First-principles data

| compound | symmetry | method | result |
|---|---|---|---|
| barium rhodium antimonide BaRh2Sb2 | P4/nmm, No. 129 | DFT-r2SCAN | E_hull 39 meV per atom; cohesive energy 4.38 eV/atom; total DOS at the Fermi energy 0.66 per eV per atom; unenhanced Sommerfeld coefficient γ 7.85 mJ/(mol K²); ρ 8.39 g/cm³; SOC-corrected formation energy -0.777 eV/atom |
| Y2CuAu4Ga3 | P-4m2 | DFT-r2SCAN | E_hull 54 meV per atom; cohesive energy 4.02 eV/atom; total DOS at the Fermi energy 0.50 per eV per atom; unenhanced Sommerfeld coefficient γ 11.7 mJ/(mol K²); ρ 10.65 g/cm³; SOC-corrected formation energy -0.614 eV/atom |
| barium indium silicide Ba3In2Si2 | Immm, No. 71 | DFT-r2SCAN | E_hull 61 meV per atom; cohesive energy 3.42 eV/atom; total DOS at the Fermi energy 0.38 per eV per atom; unenhanced Sommerfeld coefficient γ 6.37 mJ/(mol K²); ρ 4.86 g/cm³ |
| hafnium titanium carbide HfTi3C2 | P-3m1, No. 164 | PBEsol+DMFT at 600 K with a fixed double counting | magnetic-ion contribution to the states at the poorer edge of the DMFT gap (0 if there is no gap or a wide band sets it) 0.00 %; electronic heat capacity coefficient by DMFT 10.56 mJ/(mol K²) |